r2SCAN+rVV10 run on C12H12N2O3 in P-1, No. 2 finished: N 2p PDOS per atom integrated over occupied states = 2.7, band center ε_2p − E_VBM of occupied N states = -7.07 eV
r2SCAN shifted to the HSE06 gap run on molybdenum trioxide in P6_3, No. 173 finished: direct-transition absorption onset at α = 1 × 10⁴ cm⁻¹ = 3.88 eV, calculated offset of the absorption onset above the band gap = 0.31 eV, direct-transition absorption onset at α = 10 × 10⁴ cm⁻¹ = 3.94 eV, direct optical absorption coefficient α at λ = 589 nm = 0.00 per μm, limiting efficiency of a 0.5-micrometre-thick solar cell based on the direct absorption spectrum = 0.1 %
r²SCAN run on Au2BiAs in R-3m, No. 166 finished: average partial charge on gold by Bader partitioning = -0.40 e, average partial charge on bismuth by Bader partitioning = 0.72 e, average partial charge on arsenic by Bader partitioning = 0.08 e
r²SCAN run on Mg14HfAl in Amm2, No. 38 finished: DOS at the Fermi level = 0.45 per eV per atom
r²SCAN run on MgY2Cu in P4mm, No. 99 finished: product of resistivity and electron mean free path in the ab plane = 10.59 10⁻¹⁶ Ω m², ρλ figure of merit for c-axis transport = 9.653 10⁻¹⁶ Ω m²
r²SCAN run on ScHf5Zr6 in Cmmm, No. 65 finished: calculated electronic band gap Eg with SOC included = 0.00 eV
BEEF-vdW run on YSc2N3(100) slab in Pmmn, No. 59, 8.1 Å film finished: work function = 3.2 eV
PBEsol+DMFT run on titanium trichloride, nanosheet finished: calculated energy band gap = 0.0 eV